Calculated properties

monoclinic RbIn5S8 (space group C2/m) by r²SCAN+rVV10 → unit cell volume (Z = 2) 661.9 Å³
hexagonal Cd2MnS3 (space group P63mc) by HSE (remark: not the ground state) → unit cell volume 294.7 Å³, number of atoms in the cell 12
rock-salt lithium bromide by optB88-vdW → volume of the conventional unit cell 163.8 Å³, number of formula units Z 4
orthorhombic silver thioantimonite (space group P212121) by r²SCAN → unit cell volume 664.7 Å³, number of formula units Z 4
δ-Al3Ni2 by r²SCAN → unit cell volume (5 atoms) 67.59 Å³, volume per atom 13.52 Å³
monoclinic CoPd2NiSi4 (space group Pm) by GGA-PBEsol → volume of the conventional unit cell (8 atoms) 104.8 Å³, volume per atom 13.10 Å³
trigonal RuCo2 (space group P-3m1) by SevenNet-l3i5 (machine-learned potential) → unit cell volume 36.19 Å³, number of formula units Z 1
monoclinic Sr6InGa2Si3 (space group C2) by MACE-MPA-0 (machine-learned potential) → unit-cell volume 728.3 Å³, number of formula units Z 2
tetragonal CaPbTi2O6 (space group P4/mmm) by GGA-PBEsol → unit cell volume 117.2 Å³, number of atoms in the cell 10
lacunar spinel AlV4S8 (space group F-43m) by GGA-PBEsol → cell volume (Z = 4) 859.0 Å³
tetragonal LaW2Ge2C (space group P4/mmm) by rev-vdW-DF2 → unit cell volume (Z = 1) 103.0 Å³
rhombohedral Cs3K3TeS2Se3 (space group R3) by PET-MAD-S 1.6 (machine-learned potential) → cell volume V (hexagonal axes, 36 atoms) 1444 Å³
trigonal In2PAs (space group P3m1) by DFT-LDA → unit cell volume (4 atoms) 104.9 Å³, volume per atom 26.23 Å³
orthorhombic Hf2ZnO (space group Cmcm) by HSE → unit cell volume 241.6 Å³, number of formula units Z 4, volume per atom 15.10 Å³
tetragonal FePt2Sb (space group I4/mmm) by SevenNet-l3i5 (machine-learned potential) → unit-cell volume (8 atoms) 128.7 Å³
hexagonal HfSiC2 (space group P63mc) by GGA-PBEsol → cell volume 103.8 Å³, number of atoms in the cell 8
hexagonal MgTi5 (space group P-6m2) by r²SCAN → cell volume V (6 atoms) 108.1 Å³
IrSi (space group Pmmn) by GGA-PBEsol → unit cell volume (Z = 2) 53.88 Å³
Gd2Pd9Ge3 (space group C2/c) by PBE+U → unit-cell volume (Z = 4) 958.7 Å³
tetragonal ScTh2O2S3 (space group I4/mmm) by r²SCAN+rVV10 → volume of the unit cell 298.2 Å³, number of atoms in the cell 16
monoclinic calcium diantimonide (space group P21/m) by r²SCAN+rVV10 → unit cell volume (6 atoms) 172.1 Å³
kutnahorite (CaMnC2O6) by LDA+U → volume of the unit cell (hexagonal axes) 318.7 Å³, number of atoms in the cell 30
ZrNb2MoSi4 (space group R-3m) by r²SCAN → unit-cell volume (hexagonal axes, 24 atoms) 413.0 Å³
tetragonal Zr2MnNi9 (space group P4/mmm) by r²SCAN → unit cell volume (Z = 1) 147.7 Å³, volume per atom 12.31 Å³